Computed values

[r²SCAN+rVV10] PtSeTe [P3m1, #156]: unit cell volume (3 atoms) = 68.10 Å³, volume per atom = 22.70 Å³
[PET-OMat-S (machine-learned potential)] VNbO4 [I41md, #109]: unit-cell volume = 279.5 Å³, number of formula units Z = 4